Calculated properties

Calculations on C14 Laves phase BaMg2 with PBE yield a unit cell volume (12 atoms) of 406.9 Å³.

With r2SCAN+rVV10, we obtain for C3H7ClN8 (P-1, no. 2) a unit cell volume of 354.9 Å³ and a number of atoms in the cell of 38.

With r2SCAN, we obtain for KOH·H2O (P21/c, no. 14) a unit cell volume (Z = 4) of 246.0 Å³.

With LDA, we obtain for Mo2W2Se3S5 (Cm) a unit-cell volume of 432.9 Å³ and a number of formula units Z of 2.